formula, space group, method, result
ZnVO(PO4), C2/c, r2SCAN+U, 3d-projected electron count per Zn site in the occupied bands 9.9; Zn 3d-band center vs. VBM (occupied states) -6.30 eV; 3d-projected electron count per V site in the occupied bands 3.1; V 3d-band center vs. VBM (occupied states) -2.25 eV; 3p-projected electron count per P site in the occupied bands 1.0; P 3p-band center vs. VBM (occupied states) -7.32 eV
K3ScGe2O7, P63/mmc, DFT-r2SCAN, 3p-projected electron count per K site in the occupied bands 6.0; K 3p-band center vs. VBM (occupied states) -11.94 eV; 3d-projected electron count per Sc site in the occupied bands 1.2; Sc 3d-band center vs. VBM (occupied states) -2.52 eV; 4s-projected electron count per Ge site in the occupied bands 0.5; Ge 4s-band center vs. VBM (occupied states) -6.86 eV
MnTeO₄, P2₁/c, r2SCAN+U, 3d-projected electron count per Mn site in the occupied bands 5.1; Mn 3d-band center vs. VBM (occupied states) -2.32 eV; 5s-projected electron count per Te site in the occupied bands 0.7; Te 5s-band center vs. VBM (occupied states) -11.10 eV; 5p-projected electron count per Te site in the occupied bands 1.3; Te 5p-band center vs. VBM (occupied states) -7.10 eV
CaV₃O(PO₄)₃, P2₁, r2SCAN+U, 3d-projected electron count per V site in the occupied bands 3.1; V 3d-band center vs. VBM (occupied states) -2.73 eV; 3p-projected electron count per P site in the occupied bands 1.0; P 3p-band center vs. VBM (occupied states) -7.37 eV; 2p-projected electron count per O site in the occupied bands 5.1; O 2p-band center vs. VBM (occupied states) -5.07 eV
PbCrO₃, Pm3̄m, r2SCAN+U, 6s-projected electron count per Pb site in the occupied bands 1.8; occupied Pb 6s band center relative to the Fermi level -5.77 eV; 6p-projected electron count per Pb site in the occupied bands 0.9; occupied Pb 6p band center relative to the Fermi level -3.77 eV; 3d-projected electron count per Cr site in the occupied bands 4.0; occupied Cr 3d band center relative to the Fermi level -3.24 eV
C₃₄H₂₆, P1̄, r2SCAN+rVV10, 2p-projected electron count per C site in the occupied bands 3.1; C 2p-band center vs. VBM (occupied states) -5.77 eV; 1s-projected electron count per H site in the occupied bands 0.7; H 1s-band center vs. VBM (occupied states) -6.40 eV
Sr₆Ga₂RuO₁₂, C2/m, DFT-r2SCAN, 2p-projected electron count per O site in the occupied bands 5.1; O 2p-band center vs. VBM (occupied states) -1.95 eV
C₂₀H₁₂ClNO₄S, P1̄, r2SCAN+rVV10, 2p-projected electron count per N site in the occupied bands 3.2; N 2p-band center vs. VBM (occupied states) -5.78 eV; 3p-projected electron count per S site in the occupied bands 3.8; S 3p-band center vs. VBM (occupied states) -3.24 eV; 3p-projected electron count per Cl site in the occupied bands 5.1; Cl 3p-band center vs. VBM (occupied states) -3.25 eV
YNi₅As₂, Immm, DFT-r2SCAN, 4p-projected electron count per As site in the occupied bands 3.9; occupied As 4p band center relative to the Fermi level -5.07 eV
Ag₆TcCl₁₂, R3̄, r2SCAN+rVV10, 4d-projected electron count per Ag site in the occupied bands 9.8; occupied Ag 4d band center relative to the Fermi level -2.56 eV; 4d-projected electron count per Tc site in the occupied bands 5.2; occupied Tc 4d band center relative to the Fermi level -3.51 eV; 3p-projected electron count per Cl site in the occupied bands 5.5; occupied Cl 3p band center relative to the Fermi level -3.07 eV
CaMg₂AgIn₄, R3̄m, DFT-r2SCAN, 4d-projected electron count per Ag site in the occupied bands 9.8; occupied Ag 4d band center relative to the Fermi level -5.10 eV; 5s-projected electron count per In site in the occupied bands 1.5; occupied In 5s band center relative to the Fermi level -5.18 eV; 5p-projected electron count per In site in the occupied bands 2.6; occupied In 5p band center relative to the Fermi level -2.59 eV
La₂Rh₂AsPO₂, P4mm, DFT-r2SCAN, 4s-projected electron count per As site in the occupied bands 1.6; occupied As 4s band center relative to the Fermi level -12.16 eV; 4p-projected electron count per As site in the occupied bands 3.5; occupied As 4p band center relative to the Fermi level -4.23 eV; 3p-projected electron count per P site in the occupied bands 3.5; occupied P 3p band center relative to the Fermi level -4.62 eV
BaMgMo₂O₈, P3̄m1, DFT-r2SCAN, 5p-projected electron count per Ba site in the occupied bands 5.9; Ba 5p-band center vs. VBM (occupied states) -10.21 eV; 4d-projected electron count per Mo site in the occupied bands 3.4; Mo 4d-band center vs. VBM (occupied states) -3.48 eV; 2p-projected electron count per O site in the occupied bands 4.9; O 2p-band center vs. VBM (occupied states) -1.81 eV
La3Ge7, Cmmm, DFT-r2SCAN, 4p-projected electron count per Ge site in the occupied bands 2.5; occupied Ge 4p band center relative to the Fermi level -2.41 eV
Ag₂Zn₃Al₂, C2/m, DFT-r2SCAN, 4d-projected electron count per Ag site in the occupied bands 9.8; occupied Ag 4d band center relative to the Fermi level -5.90 eV; 3d-projected electron count per Zn site in the occupied bands 10; occupied Zn 3d band center relative to the Fermi level -7.90 eV; 3p-projected electron count per Al site in the occupied bands 2.6; occupied Al 3p band center relative to the Fermi level -4.26 eV
BaBiPuO₆, P3̄1c, r2SCAN+U, 6d-projected electron count per Pu site in the occupied bands 1.6; Pu 6d-band center vs. VBM (occupied states) -3.18 eV; 5f-projected electron count per Pu site in the occupied bands 4.7; Pu 5f-band center vs. VBM (occupied states) -1.67 eV; 2p-projected electron count per O site in the occupied bands 4.7; O 2p-band center vs. VBM (occupied states) -1.93 eV
Ti₅IrPt₄, P4/mmm, DFT-r2SCAN, 3d-projected electron count per Ti site in the occupied bands 2.8; occupied Ti 3d band center relative to the Fermi level -2.24 eV; 5d-projected electron count per Ir site in the occupied bands 7.9; occupied Ir 5d band center relative to the Fermi level -3.46 eV; 5d-projected electron count per Pt site in the occupied bands 8.9; occupied Pt 5d band center relative to the Fermi level -4.18 eV
Yb2Pt, Pnma, DFT-r2SCAN, 5d-projected electron count per Yb site in the occupied bands 1.6; occupied Yb 5d band center relative to the Fermi level -2.62 eV; 4f-projected electron count per Yb site in the occupied bands 13.7; occupied Yb 4f band center relative to the Fermi level -0.32 eV; 5d-projected electron count per Pt site in the occupied bands 9.0; occupied Pt 5d band center relative to the Fermi level -3.49 eV
Zn₂Sn₃O₈, C2/m, DFT-r2SCAN, 3d-projected electron count per Zn site in the occupied bands 9.9; Zn 3d-band center vs. VBM (occupied states) -4.21 eV; 5s-projected electron count per Sn site in the occupied bands 0.7; Sn 5s-band center vs. VBM (occupied states) -6.46 eV; 5p-projected electron count per Sn site in the occupied bands 0.9; Sn 5p-band center vs. VBM (occupied states) -3.84 eV
La₆Ge₂Si, Immm, DFT-r2SCAN, 5d-projected electron count per La site in the occupied bands 2.2; occupied La 5d band center relative to the Fermi level -1.49 eV; 4f-projected electron count per La site in the occupied bands 0.1; occupied La 4f band center relative to the Fermi level -1.21 eV; 4s-projected electron count per Ge site in the occupied bands 1.3; occupied Ge 4s band center relative to the Fermi level -8.19 eV
K₂SrMgBr₆, P2₁/c, r2SCAN+rVV10, 3p-projected electron count per K site in the occupied bands 6.0; K 3p-band center vs. VBM (occupied states) -11.57 eV; 4p-projected electron count per Br site in the occupied bands 5.8; Br 4p-band center vs. VBM (occupied states) -0.92 eV
MgAg₃Zn₄, Immm, DFT-r2SCAN, 4d-projected electron count per Ag site in the occupied bands 9.9; occupied Ag 4d band center relative to the Fermi level -5.52 eV; 3d-projected electron count per Zn site in the occupied bands 10; occupied Zn 3d band center relative to the Fermi level -7.87 eV
Ba₂Zn(BO₃)₂, C2/m, DFT-r2SCAN, 5p-projected electron count per Ba site in the occupied bands 5.9; Ba 5p-band center vs. VBM (occupied states) -10.51 eV; 3d-projected electron count per Zn site in the occupied bands 10; Zn 3d-band center vs. VBM (occupied states) -4.36 eV; 2p-projected electron count per B site in the occupied bands 1.1; B 2p-band center vs. VBM (occupied states) -4.11 eV
Fe2PtCu, I4/mmm, DFT-r2SCAN, 3d-projected electron count per Fe site in the occupied bands 6.6; occupied Fe 3d band center relative to the Fermi level -3.16 eV; 5d-projected electron count per Pt site in the occupied bands 9.1; occupied Pt 5d band center relative to the Fermi level -4.05 eV; 3d-projected electron count per Cu site in the occupied bands 9.7; occupied Cu 3d band center relative to the Fermi level -3.38 eV